When a-Ge48Te38Sb14 is calculated with r2SCAN with HSE06's shift (remark: a learned potential made the glass; this method failed a lab check: Tauc gap, between like materials), the calculated Tauc band gap is 0.268 eV. We ran r2SCAN+rVV10 on MgAlPO (space group Imm2, #44) and found that its mean atomic volume is 15.5 Å^3/atom. We ran r2SCAN on a (510)-oriented η′-Cu6Sn5 surface (terminated by CuSn3 over 2 Sn) and found that its E_surf is 0.89 J/m². When Ba5Te3SSe (space group Cm, #8) (+5.4% [001]/[010] shear strain) is calculated with PET-OMAD-S (machine-learned potential), the lowest zone-center optical phonon frequency (negative if imaginary) is 42.88 cm^-1. When holes in Li2O (space group Fm-3m) is calculated with r2SCAN with spin–orbit coupling, the largest ratio of power factor to scattering time at 300 K is 31 ×10¹⁰ W/(m K² s), the largest ratio of power factor to scattering time at 600 K is 66 ×10¹⁰ W/(m K² s) and the largest ratio of power factor to scattering time at 900 K is 93 ×10¹⁰ W/(m K² s). We ran r2SCAN on Ag2CuSiS4 (space group I-4, #82) and found that its 16 component of the elastic stiffness tensor in Voigt notation is -0.9 GPa. When BaCa3Sr4Cd8 (space group R3m) is calculated with r2SCAN (remark: doubtful: the cell and its end members may not have kept one structure), the BaSrCd2–CaSrCd2 mixing energy (R3m endmembers as reference) is -2.802 meV per atom. When Sc5Mg2Ir2Pd (space group P4/mbm) is calculated with r2SCAN, the unsigned quadrupole coupling constant (QCC) of Pd is 40.0 MHz and the highest zero-field quadrupole resonance frequency of the Pd nuclei is 12.0 MHz.